Simulation summary

| compound | symmetry | case | functional | total spin magnetic moment of the cell [μ_B] | maximum local spin moment [μ_B] |
|---|---|---|---|---|---|
| CaCu3Sn4O12 | Im-3 | neutral Cu vacancy, 40-atom cell | PBEsol | 3 | 0.516 |